| crystal | symmetry | system | functional | remark | result |
|---|---|---|---|---|---|
| RhCaB | P4/nmm | - | r2SCAN+rVV10 | - | zz component of the Ca electric-field-gradient tensor in its principal axis system -2.44 ×10²¹ V/m²; Ca-site field-gradient asymmetry parameter 0.00; Ca quadrupolar coupling constant CQ (absolute value) 2.40 MHz; highest ν_NQR(Ca) 0.515 MHz; zz component of the Rh electric-field-gradient tensor in its principal axis system 11.7 ×10²¹ V/m²; Rh-site field-gradient asymmetry parameter 0.00 |
| Ir2SrP2 | P3221 | p-type conduction | HSE06 with spin–orbit coupling | - | 900 K Seebeck coefficient when doped to 1e+18 carriers per cubic centimeter -59 μV/K; 900 K Seebeck coefficient when doped to 1e+19 carriers per cubic centimeter 21 μV/K; 900 K Seebeck coefficient when doped to 1e+20 carriers per cubic centimeter 290 μV/K; 900 K Seebeck coefficient when doped to 1e+21 carriers per cubic centimeter 156 μV/K |
| Sr2VN3 | Cmce | - | r²SCAN | - | average Bader volume of Sr 17.7 Å³; average Bader volume of V 7.9 Å³; average Bader volume of N 17.7 Å³ |
| OsRb2Br2Cl4 | Fmmm | - | r2SCAN+rVV10 | - | site-averaged Os spin moment (incl. induced contributions) 2 Bohr magnetons |
| Ca3Sr3SeTeS4 | P1 | m/n superlattice, m = 1, n = 1 | r²SCAN | doubtful | electron effective mass 0.41 m_0 |
| Sr7Zr(BO3)6 | R-3 | - | r²SCAN | - | distance to the convex hull 0.0 meV per atom; atomisation energy per atom 6.45 eV per atom; theoretical density 4.11 g/cm³ |
| Cr2PrSi2C | P4/mmm | - | r²SCAN | - | enthalpy of formation -0.41 eV per atom |
| AlGaCo2 | P4/mmm | - | GGA-PBEsol | - | elastic stiffness constant C13 158.9 GPa; elastic stiffness constant C33 278.5 GPa; elastic stiffness constant C44 140.2 GPa; isotropic Poisson ratio (VRH) 0.289; polycrystalline longitudinal sound velocity 6.466 km s⁻¹; speed of sound (shear waves, polycrystal) 3.522 km s⁻¹ |